Calculated properties

Within r²SCAN+rVV10, Sr2MgTeO6 (space group C2/m, monoclinic) is found to have a net magnetic moment of 0.00 μB/formula unit.
CsSi3P2 (space group Cmc21) was studied in r²SCAN+rVV10, where its net magnetic moment equals 0.00 μB/formula unit.
Within DFT-r2SCAN, Mg2MnSbN (space group P4/mmm, tetragonal) is found to have a net magnetic moment of 0.00 μB/formula unit.
Within r²SCAN+rVV10, PbThTe (space group P4/nmm, tetragonal) is found to have a net magnetic moment of 0.00 μB/formula unit.
Within HSE06+D3, PdPtBr4 (space group R3m, rhombohedral) is found to have a net magnetic moment of 0.00 μB/formula unit.
Within DFT-r2SCAN, La2IrZn3 (space group Cm, monoclinic) is found to have a net magnetic moment of 0.00 μB/formula unit.
Hf2Ir (space group Fd-3m, cubic) was studied in DFT-r2SCAN, where its net magnetic moment equals 0.00 μB/formula unit.
Within DFT-HSE06, Cu2CdSiTe4 (space group I-4, tetragonal) is found to have a net magnetic moment of 0.00 μB/formula unit.